| Crystal | Space group | Theory | Result |
|---|---|---|---|
| Ni6PdO8 | Fm-3m | r2SCAN+U | magnetic moment per formula unit 0.00 μB |
| tetragonal PdTlPb$_6$ | #100 | DFT (r2SCAN) | net magnetic moment 0.00 μB per formula unit |